Computed values

Compound	Space group	expt.	Theory	Result
CeZnAsN	No. 166	-	r2SCAN	shear elastic modulus 48.9 GPa; Young's modulus E 125 GPa; Poisson's ratio 0.28; theoretical density 6.72 g/cm³; bulk modulus −V(∂P/∂V) 94.1 GPa; elastic anisotropy (universal index) 0.10
ScRhBi	F-43m	-	r2SCAN	shear elastic modulus 37.6 GPa; Young's modulus E 101 GPa; Poisson's ratio 0.35; theoretical density 9.00 g/cm³; bulk modulus −V(∂P/∂V) 109 GPa; elastic anisotropy (universal index) 0.17
Y3IrTe2	Immm	-	r2SCAN+rVV10	shear elastic modulus 32.9 GPa; Young's modulus E 85.4 GPa; Poisson's ratio 0.30; theoretical density 7.20 g/cm³; bulk modulus −V(∂P/∂V) 69.7 GPa; elastic anisotropy (universal index) 0.88
C6H16CoN10O8	No. 2	-	r2SCAN+rVV10	shear elastic modulus 14.6 GPa; Young's modulus E 37.2 GPa; Poisson's ratio 0.27; theoretical density 2.03 g/cm³; bulk modulus −V(∂P/∂V) 22.2 GPa; elastic anisotropy (universal index) 1.8
HfZrWAu	No. 129	-	r2SCAN	shear elastic modulus 48 GPa; Young's modulus E 131 GPa
ZrTa2B4	No. 71	-	r2SCAN	shear elastic modulus 230 GPa; Young's modulus E 540 GPa; Poisson's ratio 0.18; theoretical density 10.9 g/cm³; bulk modulus −V(∂P/∂V) 278 GPa; elastic anisotropy (universal index) 0.13
CaAl2Se2S2	No. 66	-	r2SCAN	shear elastic modulus 22.2 GPa; Young's modulus E 56.4 GPa; Poisson's ratio 0.27; theoretical density 3.16 g/cm³; bulk modulus −V(∂P/∂V) 38.8 GPa; elastic anisotropy (universal index) 1.9
Mn3P	No. 63	Mn3P (I-4): density 6.7 g/cm³	r2SCAN	shear elastic modulus 87.8 GPa; Young's modulus E 205 GPa; Poisson's ratio 0.17; theoretical density 6.30 g/cm³; bulk modulus −V(∂P/∂V) 102 GPa; elastic anisotropy (universal index) 0.22
LuAcO3	No. 62	-	r2SCAN	shear elastic modulus 75 GPa; Young's modulus E 193 GPa
HfZrTiNi4As4	Pm	-	r2SCAN	shear elastic modulus 69.2 GPa; Young's modulus E 180 GPa; Poisson's ratio 0.30; theoretical density 8.29 g/cm³; bulk modulus −V(∂P/∂V) 147 GPa; elastic anisotropy (universal index) 0.08
CaRu2Ge2	No. 139	-	r2SCAN	shear elastic modulus 56.0 GPa; Young's modulus E 144 GPa; Poisson's ratio 0.29; theoretical density 7.13 g/cm³; bulk modulus −V(∂P/∂V) 112 GPa; elastic anisotropy (universal index) 0.22
Ba2CuAu3	No. 69	-	r2SCAN	shear elastic modulus 20.2 GPa; Young's modulus E 53.4 GPa; Poisson's ratio 0.32; theoretical density 9.35 g/cm³; bulk modulus −V(∂P/∂V) 47.6 GPa; elastic anisotropy (universal index) 0.27
CaNiBN	No. 129	-	PBEsol	shear elastic modulus 80 GPa; Young's modulus E 201 GPa
CaLaCrTiO6	No. 7	-	r2SCAN+U	shear elastic modulus 103 GPa; Young's modulus E 262 GPa
GeS2	P42/nmc	GeS2 (amorphous): shear modulus 8.9 GPa, Young's modulus 20 GPa	r2SCAN	shear elastic modulus 15 GPa; Young's modulus E 39 GPa
Fe2B3	No. 194	-	r2SCAN	shear elastic modulus 173 GPa; Young's modulus E 434 GPa; Poisson's ratio 0.25; theoretical density 6.18 g/cm³; bulk modulus −V(∂P/∂V) 285 GPa; elastic anisotropy (universal index) 1.2